{"formula": "Cs1 S3 Se1", "sg": "C2", "xc": "r²SCAN+rVV10", "magnetic moment per atom [μB/atom]": 0.0}
{"formula": "Br6 K1 Rb1 U1", "sg": "P-31c", "xc": "r²SCAN+U shifted to the HSE06 gap", "long-wavelength refractive index": 1.66, "clamped-ion dielectric permittivity ε(∞)": 2.76, "index of refraction at 589 nm": 1.69, "zero-frequency electronic birefringence Δn(0)": 0.008, "birefringence Δn at 589 nm": 0.008, "Abbe value": 27}
{"formula": "Ac2 H4 S2 Sr1", "sg": "I4/mmm", "case": "at 300 K", "xc": "DFT (r2SCAN)", "lattice component of thermal conductivity (κl) [W/m-K]": 8.2, "lattice thermal conductivity without isotope scattering [W/m-K]": 8.2, "lattice thermal conductivity κL for 100 nm grains [W/m-K]": 4.8, "lattice thermal diffusivity αL [mm²/s]": 5.5, "CV [MJ/(m³ K)]": 1.47, "heat-capacity-weighted mean anharmonic linewidth relative to frequency (%)": 2.2}
{"formula": "Ca1 Cl6 In2 Mn1", "sg": "R-3", "xc": "hybrid DFT (HSE06)", "maximum magnitude of the atomic-sphere moment μ(Mn) [Bohr magnetons]": 4.49}